{"formula": "Rb2GdCl5", "sg": "Pnma", "xc": "r²SCAN+rVV10", "unit-cell volume [Å³]": 910.1, "number of atoms in the cell": 32}
{"formula": "ordered Ba0.5Sr0.5RuO3", "sg": "Amm2", "xc": "DFT (LDA)", "volume of the conventional unit cell (20 atoms) [Å³]": 243.6}
{"formula": "Ir5Ta3Sc2", "sg": "P21/m", "xc": "DFT (r2SCAN)", "cell volume V [Å³]": 1302, "number of atoms in the cell": 80}
{"formula": "SnBe2As3", "sg": "Cc", "xc": "DFT (r2SCAN)", "unit-cell volume [Å³]": 488.2, "number of formula units Z": 4, "volume per atom [Å³]": 20.34}
{"formula": "PbCs2F6", "sg": "Fm-3m", "xc": "PBE+D3", "unit cell volume (36 atoms) [Å³]": 788.5, "volume per atom [Å³]": 21.90}
{"formula": "ScBN2", "sg": "C2/m", "xc": "DFT (r2SCAN)", "conventional cell volume (16 atoms) [Å³]": 148.6}
{"formula": "ZrPdSe2", "sg": "P21/c", "xc": "r²SCAN+rVV10", "cell volume V (Z = 4) [Å³]": 374.1}
{"formula": "Lu2Ca6O9", "sg": "P-3m1", "xc": "DFT (r2SCAN)", "unit-cell volume (Z = 1) [Å³]": 230.9}